Simulation summary

Crystal & Space group & Case & Theory & Remark & Total spin moment m$_s$ of the cell [Bohr magnetons] & max. atomic spin moment m$_s$ [Bohr magnetons] \\
\hline
Al$_4$In$_2$N$_3$P$_3$ & P3m1, no. 156 & neutral nitrogen vacancy (V$_{\mathrm{N}}$) (site 2 of 3), 48-atom simulation cell & GGA-PBEsol & doubtful: the moment doesn't fit the electron count, so bands are partly filled on this k-mesh & 0.778 & 0.032 \\